Computed values

ZrSnO<sub>4</sub> (P2<sub>1</sub>2<sub>1</sub>2<sub>1</sub>)
functional: DFT (LDA)
remark: doubtful: it includes the strain energy of another functional's geometry
mixing enthalpy with respect to Pbca ZrO<sub>2</sub> and Pbca SnO<sub>2</sub>: 17.57 meV atom⁻¹